orthorhombic CsRbTe$_{2}$ [Pmc2$_{1}$] was studied in SCAN+rVV10, where its hole mass (harmonic mean over directions) equals 0.640 m_e and its energy of mixing from CsTe and RbTe in the Pbam structure equals 8.816 meV/atom.

Ca3Al3Sn2TaO14 [P321] was studied in DFT (r2SCAN) (remark: doubtful), where its hole mass (harmonic mean over directions) equals 3.075 m_e.

monoclinic In$_{3}$Ga$_{4}$AlP$_{8}$ [Pm] was studied in DFT (LDA), where its hole mass (harmonic mean over directions) equals 0.195 m_e.

Within TM, rhombohedral Cd$_{4}$ZnS$_{3}$Se$_{2}$ [R3m] is found to have a hole mass (harmonic mean over directions) of 0.363 m_e.

monoclinic Ca$_{3}$WO$_{6}$ [P2$_{1}$/c] (ε$_{biax}$ = +0.5% in the (100) plane) was studied in DFT (r2SCAN) (remark: doubtful), where its hole mass (harmonic mean over directions) equals 4.097 m_e.

orthorhombic RbCsAuBi [Ama2] was studied in DFT (r2SCAN) (remark: doubtful), where its hole mass (harmonic mean over directions) equals 1.564 m_e.

Within mTASK, RaSe2 [C2/c] (remark: doubtful) is found to have a hole mass (harmonic mean over directions) of 1.623 m_e.

Within r²SCAN+D3(BJ), triclinic Al$_{2}$SnSi$_{3}$O$_{11}$ [P1] (remark: doubtful) is found to have a hole mass (harmonic mean over directions) of 3.776 m_e.

Within DFT (r2SCAN), monoclinic Cd$_{2}$Sn$_{2}$P$_{3}$Sb [C2] is found to have a hole mass (harmonic mean over directions) of 0.107 m_e and a highest zone-centre vibration of the computed cell of 327.9 cm⁻¹.

tetragonal NaBTiO$_{4}$ [I$\bar{4}$] was studied in TASK (remark: doubtful), where its hole mass (harmonic mean over directions) equals 3.396 m_e.

Within DFT-PBEsol, triclinic Lu$_{3}$AgO$_{6}$ [P$\bar{1}$] (remark: doubtful) is found to have a hole mass (harmonic mean over directions) of 1.370 m_e.

rhombohedral SnAsS$_{3}$ [R$\bar{3}$] was studied in r²SCAN+rVV10, where its hole mass (harmonic mean over directions) equals 0.718 m_e.

rhombohedral Al$_{4}$B$_{3}$P$_{3}$As$_{4}$ [R3m] was studied in SCAN, where its hole mass (harmonic mean over directions) equals 0.297 m_e.

Within DFT (r2SCAN), FrK2NbO4 [I-42m] (+4.5% shear strain between [110] and [001]) is found to have a hole mass (harmonic mean over directions) of 2.946 m_e, an energy relative to the unstrained cell of 1.500 meV/atom and a shear stress of 0.525 GPa.

Within DFT (r2SCAN), monoclinic ScTaO$_{4}$ [P2$_{1}$] (remark: doubtful) is found to have a hole mass (harmonic mean over directions) of 3.375 m_e.

orthorhombic C$_{3}$H$_{5}$N$_{3}$O$_{8}$ [Cmc2$_{1}$] (ε$_{biax}$ = -0.5% in the (001) plane) was studied in r²SCAN+rVV10 (remark: doubtful), where its hole mass (harmonic mean over directions) equals 5.591 m_e.